DFT results

According to HSE06+D3, CuHg$_2$InSe$_4$ [I$\bar{4}$2m, #121] has a unit cell volume of 413.8 Å³ and a number of atoms in the cell of 16.